Calculated properties

Compound  Space group  Case  Theory  Remark  Result
Sc₃CrC₄  Immm, #71  double counting: fixed, bands: pbesol, kelvin: 600  PBEsol+DMFT at 600 K with a fixed double counting, paramagnetic  -  DMFT bandgap E_g in the PM phase 0.0 eV; largest dynamically screened local magnetic moment along a single axis in the paramagnetic phase (DMFT) 1.52 μB; largest DMFT instantaneous on-site magnetic moment (z component) 2.39 μB
C₆H₁₆N₆O₆  P2₁/c, #14  -  r²SCAN+rVV10  -  effective hole mass 23° away from the [101] direction 20 m₀; effective hole mass 25° away from the [101̄] direction 35 m₀
R-3m Y2C(0001) on Fm-3m PbF2(111)  -  -  r²SCAN+rVV10  this method failed a lab check: work of separation  work of interfacial separation 2.98 J m-2
PbMnInCl₅  C2/c, #15  -  r²SCAN + spin-orbit coupling  -  magnetic anisotropy energy density 0.037 MJ/m³; MAE 0.057 meV per magnetic atom
InTeS₂  R3̄m, #166  -  r²SCAN+rVV10  -  optical reflectivity R at 450 nm 24 %; optical reflectivity R at 550 nm 28 %; optical reflectivity R at 633 nm 45 %; optical reflectivity R at 650 nm 48 %
La₂Si₃O₉  P6₃/m, #176  electron carriers  HSE06 + spin-orbit coupling  -  thermopower at 900 K for a doping level of 1e+18 cm⁻³ -704 uV/K; thermopower at 900 K for a doping level of 1e+19 cm⁻³ -505 uV/K; thermopower at 900 K for a doping level of 1e+20 cm⁻³ -309 uV/K; thermopower at 900 K for a doping level of 1e+21 cm⁻³ -125 uV/K
Bi2PN  P1  -  r²SCAN+rVV10  -  heat of formation -0.1 eV/atom
ThCN  C2/m, #12  holes in the valence band  HSE06 + spin-orbit coupling  -  thermopower at 300 K for a doping level of 1e+18 cm⁻³ 620 uV/K; thermopower at 300 K for a doping level of 1e+19 cm⁻³ 422 uV/K; thermopower at 300 K for a doping level of 1e+20 cm⁻³ 224 uV/K; thermopower at 300 K for a doping level of 1e+21 cm⁻³ 51 uV/K
(HfO₂)₀.₇₈₃(TiO₂)₀.₁₅₉(Sc₂O₃)₀.₀₅₈ glass  -  -  r²SCAN+rVV10  a learned potential made the glass; this method failed its lab check; its conductivities tend to be low  Allen–Feldman thermal conductivity κ_AF at T = 600 K 1.03 W/m·K
ScNbO₄  C2/m, #12  Sc vacancy migration, ion charge: 3, path: the easiest that leads in all three directions  r²SCAN on a learned potential's paths  -  migration energy for three-dimensional diffusion 2.82 eV
MgFeGeO₄  Imma, #74  -  r²SCAN+U  -  effective mass of electrons along the crystallographic a axis 0.39 m₀; c-axis electron effective mass 0.41 m₀; b-axis electron effective mass 0.42 m₀
Zr₂AgIn₅  Pbam, #55  -  r²SCAN  -  average atomic basin volume of zirconium from Bader analysis 17.1 Å^3; average atomic basin volume of silver from Bader analysis 21.1 Å^3; average atomic basin volume of indium from Bader analysis 23.1 Å^3
Hf₂PtAs  P2₁/m, #11  -  r²SCAN  -  ρλ along the worst axis 40.0 ×10⁻¹⁶ Ω m²
Si2ON2  Cmc21  interstitial N  r²SCAN with HSE06 band edges  -  (+/0) defect level above the top of the valence band 1.01 eV; (+/0) defect level below the bottom of the conduction band 5.59 eV; (0/-) defect level above the top of the valence band 3.35 eV; (0/-) defect level below the bottom of the conduction band 3.26 eV; (-/3-) defect level above the top of the valence band 4.46 eV; (-/3-) defect level below the bottom of the conduction band 2.15 eV
Sn2Bi  Fmmm  -  r²SCAN+rVV10  -  volume-normalized absorption cross section of a small nanosphere in water (400–700 nm) 5.5 μm²/μm³; volume-normalized absorption cross section of a small nanosphere in water (700–1350 nm) 1.2 μm²/μm³
ZnAl₄As₄Se  R3m, #160  holes in the valence band  HSE06 + spin-orbit coupling  -  thermopower at 300 K for a doping level of 1e+18 cm⁻³ 432 uV/K; thermopower at 300 K for a doping level of 1e+19 cm⁻³ 240 uV/K; thermopower at 300 K for a doping level of 1e+20 cm⁻³ 97 uV/K; thermopower at 300 K for a doping level of 1e+21 cm⁻³ 39 uV/K
BeAs2  P21/c  -  r²SCAN  -  average volume per atom 19 Å3/atom
ordered Mg₀.₈Cd₀.₂Se₀.₄Te₀.₆  R3m, #160  -  r²SCAN  -  mass per unit volume 4.015 g cm⁻³; ⟨d_NN⟩ 2.676 angstrom; length of lattice vector a 4.446 angstrom; length of lattice vector c 54.40 angstrom; mean bond length between the Mg site and its 4 nearest neighbours 2.721 angstrom
RbTi₂(PO₄)₃  R3̄c, #167  -  r²SCANh  -  C33 250 GPa; C44 89.2 GPa; C66 54.5 GPa
In4P3Sb  Pmm2  neutral Sb vacancy, 32-atom cell  r²SCAN  -  mean outward relaxation of the nearest neighbours around the defect -0.281 angstrom; largest displacement magnitude among host-lattice atoms 0.646 angstrom
ferroelectric LiNbO₃  R3c, #161  electron carriers  HSE06 + spin-orbit coupling  -  max. power factor/τ (T = 300 K) 43 ×10¹⁰ W/(m K² s); max. power factor/τ (T = 600 K) 73 ×10¹⁰ W/(m K² s); max. power factor/τ (T = 900 K) 81 ×10¹⁰ W/(m K² s)
ordered In₀.₄Ga₀.₄Al₀.₂As  R3m, #160  -  MS2  -  calculated electronic band gap 0.3 eV
Li3HoSb2  P-3m1  interstitial H, in the growth that favours it most  r²SCAN with HSE06 band edges  -  defect formation energy E^f for a mid-gap Fermi level 1.46 eV
Y₂CF₂  P3̄m1, #164  holes in the valence band  r²SCAN + spin-orbit coupling  The undoped crystal's own electrons and holes change the coefficient by 10 μV/K or more up to 10¹⁸ per cm³ at 900 K, and the second set's often at heavier doping and lower temperature too. Those values hang on the gap, and on giving electrons and holes the same relaxation time. r2SCAN usually makes a gap too narrow. HSE06 gives these bands a gap of 1.94 eV  thermopower at 900 K for a doping level of 1e+18 cm⁻³ 806 uV/K; thermopower at 900 K for a doping level of 1e+19 cm⁻³ 668 uV/K; thermopower at 900 K for a doping level of 1e+20 cm⁻³ 470 uV/K; thermopower at 900 K for a doping level of 1e+21 cm⁻³ 273 uV/K